Calculated properties

According to DFT (r2SCAN), Sc4ZnGa3 (space group R-3m) has an energy above hull (E_hull) of 31 meV/atom, a cohesive energy (E_coh) of 3.86 eV per atom, a total DOS at the Fermi energy of 0.45 per eV per atom, a Sommerfeld parameter γ from the bare DOS at EF of 8.48 mJ/(mol K²) and a crystal density of 5.09 g/cm^3.
At the DFT (r2SCAN) level, TaNi5Pt6 (space group Cmmm) shows an energy above hull (E_hull) of 6 meV/atom, a cohesive energy (E_coh) of 5.77 eV per atom, a total DOS at the Fermi energy of 0.78 per eV per atom, a Sommerfeld parameter γ from the bare DOS at EF of 22.1 mJ/(mol K²), a crystal density of 16.74 g/cm^3 and a DFT+SOC formation energy of -0.317 eV per atom.
At the DFT (r2SCAN) level, Rb4Pa3Si4O17 (space group C2/m) shows an energy above hull (E_hull) of 0.0 meV/atom, a cohesive energy (E_coh) of 6.35 eV per atom, a total DOS at the Fermi energy of 0.38 per eV per atom, a Sommerfeld parameter γ from the bare DOS at EF of 25.2 mJ/(mol K²), a crystal density of 4.76 g/cm^3 and a DFT+SOC formation energy of -3.181 eV per atom.
According to DFT (r2SCAN), BaAu3 (space group Pmmm) has an energy above hull (E_hull) of 40 meV/atom, a cohesive energy (E_coh) of 3.69 eV per atom, a total DOS at the Fermi energy of 0.24 per eV per atom, a Sommerfeld parameter γ from the bare DOS at EF of 2.32 mJ/(mol K²), a crystal density of 10.85 g/cm^3 and a DFT+SOC formation energy of -0.600 eV per atom.